Q: What does r2SCAN+D3(BJ) give for C16H11IO (P1, No. 1)?
A: The formation energy is -0.08 eV per atom.

Task: estimate the SevenNet-0 (machine-learned potential) result for MgBa2S2I2 (I4/mmm, No. 139).
Answer: formation energy -1.87 eV per atom

Task: estimate the PET-OMAD-S (machine-learned potential) result for MoNb3Si2Ge2 (Pmm2, No. 25) (remark: doubtful: it relaxed to a cell whose proportions differ from the given one's by over 8%).
Answer: formation energy -0.34 eV per atom

Task: estimate the LAK result for ordered YTa0.5Nb0.5N2O (Pm, No. 6) (remark: doubtful: it includes the strain energy of another functional's geometry).
Answer: formation energy -2.13 eV per atom

Q: What does DFT-r2SCAN give for NbW2Mo (Immm)?
A: The formation energy is -0.08 eV per atom.

Task: estimate the DFT-r2SCAN result for Ti4C2O (C2/m).
Answer: formation energy -1.40 eV per atom

Q: What does r2SCAN+rVV10 give for NpMgRbBr6 (P-31c, No. 163)?
A: The formation energy is -1.83 eV per atom.

Task: estimate the rVV10 result for alpha-beryllium dibromide.
Answer: formation energy -0.97 eV per atom
Experimentally, it has a formation enthalpy of -1.28 eV/atom (298 K).

Task: estimate the r2SCAN+U result for a random substitutional alloy of Y0.625Ca0.375VO3 (Pnma, No. 62).
Answer: formation energy -3.16 eV per atom

Q: What does SCAN+rVV10 give for ZrInAgSe3 (P21/m, No. 11)?
A: The formation energy is -0.86 eV per atom.

Q: What does r2SCAN+rVV10 give for La3SbAsN (P21/m, No. 11)?
A: The formation energy is -1.57 eV per atom.

Q: What does r2SCAN+rVV10 give for GaBa3Se5 (C2/m, No. 12)?
A: The formation energy is -1.78 eV per atom.